Computed values

With MACE-MPA-0 (machine-learned potential), we obtain for Ni₆PtRuSi₈ (Pm) a volume of the unit cell (Z = 1) of 204.3 Å³ and a volume per atom of 12.77 Å³.
Calculations on Mo$_{2}$BaF$_{8}$ (No. 71) with r²SCAN+U yield a cell volume of 322.7 Å³ and a number of atoms in the cell of 22.